Calculated properties

Calculations on the interface of Zn₀.₆₂₅Cd₀.₃₇₅S₀.₁₂₅Se₀.₈₇₅ with ZnSe on a (110) Zn₀.₆₂₅Cd₀.₃₇₅S₀.₁₂₅Se₀.₈₇₅ substrate with HSE06+SOC yield a conduction band offset (second layer relative to the first layer) of 0.216 eV, a valence band offset (first layer relative to the second layer) of -0.0921 eV, a calculated band gap of the first layer of 1.92 eV and a calculated band gap of the second layer of 2.04 eV.